compound  symmetry  case  experiment  theory  remark  result
hannayite ((NH₄)₂Mg₃(HPO₄)₄·8H₂O)  -  -  density = 2.03 g/cm³ (hannayite, measured specific gravity)  r²SCAN+rVV10  -  energy above the hull (EAH) 0.0 meV per atom; E_coh 4.24 eV per atom; crystallographic density D_x 2.09 g/cm^3
Cs₂Pd₃Po₄  Fmmm  -  -  r²SCAN shifted to the HSE06 gap+SOC  -  long-wavelength refractive index 3.71; high-frequency relative permittivity 13.8; real part of the complex refractive index at 589 nm 2.62; long-wavelength refractive-index anisotropy 0.226; birefringence at 589 nm 0.644; energy at which direct absorption first reaches 1 per micrometre 0.72 eV
Ti2Pd2InGa  P-6m2  -  -  r2SCAN  -  bulk elastic modulus 138 GPa
C₁₀H₂₄CdCl₂N₄S₂  P1̄  -  -  r²SCAN+rVV10  -  m*_h,a 2.2 m₀; valence-band hole effective mass at an angle of 14° to c 23 m₀
Y₂MgNSe₂F  P1̄  -  -  r2SCAN  -  crystallographic density D_x 4.93 g/cm^3; energy relative to the most stable decomposition products 27 meV per atom; E_coh 5.32 eV per atom
ordered Ga₀.₇₅Al₀.₂₅P₀.₇₅Sb₀.₂₅  Pmm2  neutral phosphorus-on-antimony antisite, supercell size: 32 atoms  -  LDA  -  calculated largest spacing between adjacent energy levels near the Fermi level 0.556 eV; calculated gap between the highest occupied and lowest unoccupied levels 0.556 eV
tritin tetroxide  P4₂/mbc  oxygen vacancy, at (x, y, z) = (0.33, 0.83, 0.25), Wyckoff 8g  -  DD-RSH-CAM  further charges may be stable  (−/2−) thermodynamic transition level above the valence band edge 2.63 eV; (−/2−) thermodynamic transition level below the conduction band edge 0.28 eV
MnNi₆Cu intermetallic  Fm3̄m  -  -  r2SCAN  -  bulk elastic modulus 194 GPa
SrSi contact on SiGe (001)  -  -  -  r2SCAN  -  interfacial energy 0.17 J m-2
ordered Ba₀.₅Sr₀.₅Rh₂GeAs  Amm2  -  -  PBEsol  -  longitudinal acoustic velocity (polycrystalline average) 4.040 km/s; transverse sound velocity v_t of the polycrystalline aggregate 2.272 km/s; Debye temperature from elastic constants 277.7 K
KCrSeTe  R3m  neutral hydrogen interstitial, supercell size: 28 atoms  -  PBEsol+DMFT  -  largest persistent d-electron local moment in the paramagnet 3.377 μB; max. d-shell μ_inst 3.569 μB
strontium lead tin selenide Sr₃Pb₂SnSe₆  C2/m  -  -  r²SCAN+rVV10  -  electric field gradient V_zz at Pb 0.53 ×10²¹ V/m²; asymmetry parameter of the electric field gradient at Pb 0.06; electric field gradient V_zz at Sn 0.43 ×10²¹ V/m²; asymmetry parameter of the electric field gradient at Sn 0.23
non-crystalline silicon aluminum oxide (Al/(Si+Al) = 0.47)  -  -  -  r²SCAN+rVV10  a learned potential made the glass  dens. 2.539 g/cm^3; Young's modulus 82.763 GPa; mean cation coordination number 4.162; average nearest-neighbor bond length 1.703 Å; formation energy E_f -3.027 eV per atom
Cu₂NiAsO₆  C2/c  -  -  r²SCAN+U  -  nearest-neighbour As–O distance 1.72 Å; nearest-neighbour Ni–O distance 1.88 Å; nearest-neighbour Cu–O distance 1.92 Å
Hf₂SiN  P6₃/mmc  -  -  HSE06  -  lowest optical phonon frequency at Γ (imaginary shown as negative) 69.89 cm^-1
nickel manganese oxide Ni₂Mn₃O₈  C2/m  -  -  r²SCAN+U shifted to the HSE06 gap  -  energy at which direct absorption first reaches 1 per micrometre 3.11 eV; calculated absorption threshold measured from the band-gap energy 0.26 eV; energy at which direct absorption first reaches 10 per micrometre 3.36 eV; direct absorption coefficient at 589 nm 0.00 per μm; η_max of an ideal 0.5 μm thick solar cell (direct transitions only) 3.1 %
Pd₃CuSn₂ intermetallic  P4/mmm  -  -  r²SCAN-L  -  E_form -0.26 eV per atom
titanium gold oxide Ti₃AuO  Cmcm  -  -  r2SCAN  -  mean Bader basin volume V_Bader of Ti 11.3 Å3; mean Bader basin volume V_Bader of Au 26.6 Å3; mean Bader basin volume V_Bader of O 10.1 Å3
Li8ThO6  R-3  -  -  r²SCAN shifted to the HSE06 gap  -  RI at 589 nm (polarization ⊥ c) 1.75; index of refraction for c-polarized light (589 nm) 1.79
YHfGa₆ intermetallic  P4/mmm  -  -  r2SCAN  -  avg. Bader charge (Y) 1.47 e; avg. Bader charge (Hf) 1.30 e; avg. Bader charge (Ga) -0.46 e
CaNiAg₄ intermetallic  P6̄m2  -  -  BLYP  -  density of electronic states g(E) within roughly 0.2 eV on either side of the Fermi level 0.422 states/eV per atom
1T-zirconium diselenide  P3̄m1  -  -  r²SCAN+rVV10  -  B/G ratio 1.43; longitudinal speed of sound 3.51 km/s; S-wave velocity V_S 2.11 km/s; mean acoustic wave velocity 2.34 km/s; Debye temperature T_D 236 K; κ_min 0.50 W/(m K)
MnFeZn₆ intermetallic  P4/mmm  -  -  r2SCAN  -  mean Bader basin volume V_Bader of Mn 12.6 Å3; mean Bader basin volume V_Bader of Fe 12.9 Å3; mean Bader basin volume V_Bader of Zn 13.7 Å3
lanthanum bismuth telluride La₃Bi₂Te  Immm  -  -  r²SCAN+rVV10  -  E_form -1.51 eV per atom